First-principles data

r²SCAN shifted to the HSE06 gap predicts that RaB12H12 [P31c] has a static refractive index n(0) of 1.74, a high-frequency dielectric constant of 3.02, a n at 589 nm of 1.77, a static electronic birefringence of 0.001, a birefringence (λ = 589 nm) of 0.001 and a constringence of 41.

r²SCAN shifted to the HSE06 gap gives Na4Tl3InO8 [R-3m] a static refractive index n(0) of 2.07, a high-frequency dielectric constant of 4.28, a n at 589 nm of 2.18, a static electronic birefringence of 0.105, a birefringence (λ = 589 nm) of 0.115 and a lowest photon energy with direct absorption coefficient α_dir ≥ 1 μm⁻¹ of 2.80 eV.

r²SCAN+rVV10 shifted to the HSE06 gap gives RbLiCdS2 [C2/m] a static refractive index n(0) of 2.02, a high-frequency dielectric constant of 4.07, a n at 589 nm of 2.11, a static electronic birefringence of 0.075, a birefringence (λ = 589 nm) of 0.102 and a constringence of 14.

r²SCAN shifted to the HSE06 gap predicts that Bi2CuVO7 [P-1] has a static refractive index n(0) of 2.83, a high-frequency dielectric constant of 8.01, a n at 589 nm of 2.21, a static electronic birefringence of 0.959, a birefringence (λ = 589 nm) of 0.527 and a lowest photon energy with direct absorption coefficient α_dir ≥ 1 μm⁻¹ of 1.08 eV.

r²SCAN+rVV10 shifted to the HSE06 gap predicts that W3Te4Se2 [P-6m2] has a static refractive index n(0) of 3.65, a high-frequency dielectric constant of 13.3, a n at 589 nm of 4.33, a static electronic birefringence of 0.805, a birefringence (λ = 589 nm) of 1.168 and a lowest photon energy with direct absorption coefficient α_dir ≥ 1 μm⁻¹ of 1.47 eV.

r²SCAN shifted to the HSE06 gap predicts that Mg5SeS4 [I4/mmm] has a static refractive index n(0) of 2.27, a high-frequency dielectric constant of 5.13, a n at 589 nm of 2.34, a static electronic birefringence of 0.002, a birefringence (λ = 589 nm) of 0.002 and a constringence of 23.

r²SCAN+rVV10 shifted to the HSE06 gap predicts that C8H5NO6 [C2/c] has a static refractive index n(0) of 1.74, a high-frequency dielectric constant of 3.04, a n at 589 nm of 1.79, a static electronic birefringence of 0.282, a birefringence (λ = 589 nm) of 0.311 and a constringence of 22.

r²SCAN+rVV10 shifted to the HSE06 gap predicts that C12H8P8 [P-1] has a static refractive index n(0) of 2.25, a high-frequency dielectric constant of 5.06, a n at 589 nm of 2.38, a static electronic birefringence of 0.198, a birefringence (λ = 589 nm) of 0.225 and a constringence of 12.